Computed values

Ba2Bi2O7 (Imma); r2SCAN; frequency of the most intense IR-active phonon: 308 1/cm; infrared intensity I_IR of the strongest IR-active phonon: 1395 km/mol; total IR intensity: 8812 km/mol; largest ω_LO among the polar modes: 625 1/cm